DFT results

Crystal  Space group  System  Theory  Work function [eV]
Al₂Pd₃Sr(101̄1) surface  P6/mmm  outermost layer SrPd₂, subsurface Al  r²SCAN  3.08
ScHf5N5  C2/m  (101) surface  r²SCAN  2.59
Co₄Fe₅(110) surface  I4/mmm  -  r²SCAN  4.93
Y2RhZn6  P-3m1  (11-20) surface, 8.4 Å film  HSE12s  4.06